When AuBS2 in P21 is calculated with PET-OMAD-S (machine-learned potential), the lowest optical phonon at the zone centre (negative if imaginary) is 52.26 cm⁻¹, the mean linear thermal expansion coefficient at 300 K is 7.138 10⁻⁶/K, the mean Grüneisen parameter at 300 K is 0.680, the heat capacity at constant pressure at 300 K is 80.80 J/(mol K) and the entropy at 298.15 K is 107.76 J/(mol K).
We ran PET-OMAD-S (machine-learned potential) on half-Heusler LuNiSb (under 8 GPa) and found that its lowest optical phonon at the zone centre (negative if imaginary) is 175.2 cm⁻¹, its mean linear thermal expansion coefficient at 300 K is 8.571 10⁻⁶/K, its mean Grüneisen parameter at 300 K is 1.655, its heat capacity at constant pressure at 300 K is 72.03 J/(mol K) and its entropy at 298.15 K is 104.07 J/(mol K).
We ran PBEsol on orthorhombic barium fluoride (BaF2) and found that its lowest optical phonon at the zone centre (negative if imaginary) is 38.37 cm⁻¹, its mean linear thermal expansion coefficient at 300 K is 22.65 10⁻⁶/K, its mean Grüneisen parameter at 300 K is 1.806, its heat capacity at constant pressure at 300 K is 72.36 J/(mol K) and its entropy at 298.15 K is 99.42 J/(mol K). In the lab, BaF2 (Fm-3m) shows a standard entropy of 96.4 J/(mol K) (298 K). In the lab, BaF2 (fluorite, Fm-3m) shows a Grüneisen parameter of 1.806 (single crystal, 298 K) and a heat capacity of 71.21 J/(mol K) (298 K).
We ran r2SCAN on AlIn5N6 in R3 and found that its lowest optical phonon at the zone centre (negative if imaginary) is 92.98 cm⁻¹, its mean linear thermal expansion coefficient at 300 K is 3.615 10⁻⁶/K, its mean Grüneisen parameter at 300 K is 0.756, its heat capacity at constant pressure at 300 K is 226.1 J/(mol K) and its entropy at 298.15 K is 242.8 J/(mol K).